DFT results

crystal  symmetry  case  method  result
monolayer MoSSe (S side down)/Os (0001) interface  -  -  r²SCAN+rVV10  rigid work of separation 1.490 J m⁻²; equilibrium interlayer distance deq 2.311 angstrom; work function Φ of the contact 5.512 eV; vacuum level with the sheet relative to that without it -1.190 eV
Hf₆O  #162  constrained to the Ti₆O lattice  PET-OMAD-S (machine-learned potential)  lowest zone-centre optic mode frequency (negative when imaginary) 93.71 cm⁻¹
Cr2GeO6  P42/mnm  (110) surface, slab: large  RPBE  energy of hydrogen adsorption with the revised Perdew–Burke–Ernzerhof (RPBE) functional -1.43 eV
Cs3K(NO3)2  P-3m1  -  hybrid DFT (HSE06)  computed minimum direct energy gap 3.02 eV